Task: estimate the r2SCAN+rVV10 result for Ag2CdSiTe3S [Cm] (at 300 K).
Answer: median mean free path Λ of thermal energy carriers 23 nm, v_median of heat-carrying phonons 1.4 km/s and median lifetime of heat-carrying phonons 14 ps

Task: estimate the HSE06 result for F on Te's site in Cu6NbVTe8 [P-42m] (site 4n at 0.25 0.25 0.37).
Answer: charge-state transition level (0/1-) referenced to the VBM 0.57 eV and charge-state transition level (0/1-) under the CBM 0.78 eV

Task: estimate the r2SCAN+rVV10 result for lanthanum indate (100) [Pnma]/lead sesquioxide (10-1) [P21/c].
Answer: W_sep 1.91 J/m^2, minimum atom–atom distance between film and substrate 2.14 Å and interface dipole potential -0.235 eV

Task: estimate the r²SCAN result for the lithium samarium europium oxide LiSmEu2O4 [Pnma].
Answer: √⟨u²⟩ per Cartesian component for Li at 298 K 0.094 Å, √⟨u²⟩ per Cartesian component for Sm at 298 K 0.066 Å, √⟨u²⟩ per Cartesian component for Eu at 298 K 0.079 Å and √⟨u²⟩ per Cartesian component for O at 298 K 0.086 Å

Task: estimate the r²SCAN result for Sr2Ge2S5 [P21/c].
Answer: elastic constant C46 -3.6 GPa

Task: estimate the r²SCAN result for intermetallic ScRuAuZn [Pmmm] (remark: metallic, and in good metals electrons carry most of the heat).
Answer: K/G 2.50, longitudinal elastic wave velocity (vl) 4.67 km/s, transverse sound velocity 2.38 km/s, average speed of sound 2.67 km/s, Debye temperature TD 317 K and κ_min 0.84 W/m·K

Q: What does HSE06 give for the (1 0 0) face of cadmium tin telluride CdSn4Te5 [I4/mmm] (8.8 Å film)?
A: The computed bandgap energy is 0.90 eV.

Q: What does r²SCAN give for CaIn2ZrO6 [R3]?
A: The largest electro-optic tensor element rij is 2.12 pm/V, the maximum n³r is 18.2 pm/V and the highest n³r normalized by the relative permittivity in the field direction is 1.36 pm/V.

Q: What does r²SCAN give for the (0 1 0) face of lithium barium silicide Li2BaSi [Pmmn] (Li termination above BaSi)?
A: The work function Φ is 2.47 eV.

Task: estimate the r2SCAN+rVV10 with HSE06 band edges result for a SrBi2O4 (100) [C2/m]/zinc gallate (110) [Fd-3m] heterostructure.
Answer: band offset VBM(SrBi2O4) − VBM(ZnGa2O4) 1.95 eV and band offset CBM(SrBi2O4) − CBM(ZnGa2O4) 1.07 eV

Q: What does r2SCAN+rVV10 give for the lithium yttrium iodide Li3YI6 [C2]?
A: The electron density-of-states effective mass is 2.7 m_e, the electron effective density of states (Nc) at 300 K is 1.1e+20 cm⁻³, the ΔE to next CB is 0.07 eV, the effective mass of a hole (m*h) is 1.5 m_e, the density of states effective mass of holes is 3.6 m_e and the NV (300 K) is 1.7e+20 cm⁻³.

Task: estimate the r2SCAN+rVV10 result for Sn-119 Moessbauer spectrometry of SnSiSe3 [P-31m].
Answer: tin isomer shift referenced to SnO2 or CaSnO3 2.96 mm/s, quadrupolar splitting for Sn -0.02 mm/s, electric field gradient Vzz at Sn 0.25 ×10²¹ V/m² and ηQ(Sn) 0.00